First-principles data

* Fe6Sc2Ta3Ti in I4mm: r2SCAN+rVV10 volume of the unit cell (24 atoms) 338.3 Å³, volume per atom 14.09 Å³
* Al3NiRh in Cmcm: mBEEF volume of the unit cell (Z = 4) 260.9 Å³, volume per atom 13.04 Å³